DFT-r2SCAN predicts that NdScNpO6 (space group P-31c, No. 163) has an electron DOS effective mass of 17 m_e, a Nc at room temperature of 1.8e+21 cm^-3, an E(next same-spin CB) − E(lowest CB) of 0.00 eV, a separation between the spin-up and spin-down conduction band minima of 0.08 eV, an effective hole mass for density of states calculations of 34 m_e and a valence band effective density of states Nv at room temperature of 5e+21 cm^-3.
r²SCAN+rVV10 with HSE06 band edges predicts that interstitial Sb in CaZn2Sb2 (space group P-3m1) (in the growth that favours it most) (remark: further charges may be stable) has a defect formation enthalpy with the Fermi energy at midgap of 2.55 eV.
r²SCAN+U predicts that Ni13Al4Sb2Si2O28 (space group C2/m, No. 12) has a convex hull distance ΔE_hull of 40 meV/atom, a density of 5.21 g/cm3 and a formation energy with SOC of -1.941 eV per atom.
DFT-r2SCAN predicts that BaB4Se7 (space group Pmn21) has an electron DOS effective mass of 1.9 m_e, a Nc at room temperature of 6.7e+19 cm^-3, an energy distance from the lowest conduction band to the next of 0.05 eV, a hole mass of 0.82 m_e, an effective hole mass for density of states calculations of 1.1 m_e and a valence band effective density of states Nv at room temperature of 3.1e+19 cm^-3.
DFT-r2SCAN predicts that CuNiS2 (space group P-4m2, No. 115) has a DOS at EF of 0.66 per eV per atom.
r²SCAN+D3(BJ) predicts that the (10-11) surface of Ti2N (space group P-31m) (9.7 Å film) has a surface energy of 2.88 J/m^2.
DFT-r2SCAN predicts that Mg2InTaO6 (space group R3, No. 146) has a mean Bader effective charge QB of Mg of 1.76 e, a mean Bader effective charge QB of In of 1.98 e, a mean Bader effective charge QB of Ta of 3.02 e and a mean Bader effective charge QB of O of -1.42 e.
DFT-r2SCAN predicts that Zr11Sb18 (space group I-42d) has a spectral position of the reflectivity minimum of 650 nm and a reflectivity at the dip wavelength of 47 %.
DFT-r2SCAN gives FeB2 (space group Pnma, No. 62) a calculated bandgap energy of 0.54 eV.
r²SCAN+rVV10 gives KZrPS5 (space group C2/m, No. 12) an electron DOS effective mass of 2.6 m_e, a Nc at room temperature of 1.1e+20 cm^-3, an energy distance from the lowest conduction band to the next of 0.42 eV, a hole mass of 3.5 m_e, an effective hole mass for density of states calculations of 5.2 m_e and a valence band effective density of states Nv at room temperature of 3e+20 cm^-3.
DFT-HSE06 predicts that CaAl2GeO6 (space group C2/c, No. 15) has a high-frequency dielectric constant ε∞ of 2.79, an index of refraction (n) of 1.67, a linear birefringence of 0.048, a reflectance R (hν < Eg) of 0.063 and an electronic polarizability of 10.9 Å³ per formula unit.
r²SCAN+rVV10 gives Tm6CoBi2 (space group P-62m, No. 189) a volume of 25.9 Å³ per atom.
r²SCAN+rVV10 predicts that a ScPt3(110) (Pm-3m)/AgI(110) (F-43m) stack has a minimum atom–atom distance between film and substrate of 2.65 Å and an interface dipole potential step ΔV of -0.51 eV.
DFT-r2SCAN predicts that Y3InAl (space group Cmcm, No. 63) has a DOS at EF of 0.57 per eV per atom.
r²SCAN+rVV10 gives a-P0.05Te0.25Se0.7 (remark: a learned potential made the glass) a harmonic lattice specific heat CV at 100 K of 0.210 J/g·K, a harmonic lattice specific heat CV at 150 K of 0.241 J/g·K, a harmonic lattice specific heat CV at 200 K of 0.256 J/g·K, a harmonic lattice specific heat CV at 250 K of 0.264 J/g·K, a harmonic lattice specific heat CV at room temperature of 0.269 J/g·K and a harmonic lattice specific heat CV at 400 K of 0.274 J/g·K.
r²SCAN+U shifted to the HSE06 gap predicts that Cs4UGe8O20 (space group P21/c, No. 14) has a refractive index at 589 nm in a direction 7° from the a axis of 1.71, a refractive index at 589 nm nearly normal to the ab plane of 1.72 and a real part of the refractive index for E ∥ b at 589 nm of 1.75.
WC predicts that RuRh2Pt (space group I-4m2, No. 119) (under uniaxial strain of +1.5% in the [001] direction, other dimensions fixed) has a density of states N(E) averaged over approximately EF ± 0.2 eV of 1.220 states/eV per atom, an avg. Fermi velocity vF of 4.386 10⁵ m/s, a strain energy Es of 4.225 meV/atom and a uniaxial stress (tension positive) of 6.759 GPa.
r²SCAN+rVV10 predicts that AuIrTe4 (space group P2/m, No. 10) has an average Bader volume of Au of 24.0 Å^3, an average Bader volume of Ir of 20.4 Å^3 and an average Bader volume of Te of 28.7 Å^3.
DFT-PBEsol gives WFeCo4Al2 (space group R-3m, No. 166) a spin polarization around the Fermi energy of -24.43 % and a largest local magnetic moment (spin contribution) of 2.781 μB.
DFT-r2SCAN gives Pd8Pt2Zn (space group C2/m, No. 12) a net spin moment with SOC of 0.00 μB per formula unit.
r²SCAN with HSE06 band edges predicts that As vacancy in ZrCuSiAs-type LaZnAsO (space group P4/nmm) (in the growth that favours it most) has a formation energy in the +1 charge state with the Fermi level at the valence band maximum of 0.16 eV and a formation energy in the 0 charge state with the Fermi level at the valence band maximum of 1.46 eV.
DFT (LDA) gives Mg3SSe2 (space group Immm) (+1% biaxial strain in the (001) plane) a calculated bandgap energy of 1.94 eV.
HSEsol gives Cd7Zn24AlPTe31 (space group R3m) a calculated bandgap energy of 2.00 eV.
r²SCAN with HSE06's shift gives amorphous zirconium hafnium aluminum silicon oxynitride (Hf/(Zr+Hf+Al+Si) = 0.23, Al/(Zr+Hf+Al+Si) = 0.22, Si/(Zr+Hf+Al+Si) = 0.19, N/(N+O) = 0.37) (remark: a learned potential made the glass) a calculated Tauc band gap of 3.781 eV and an index of refraction at 633 nm of 2.173.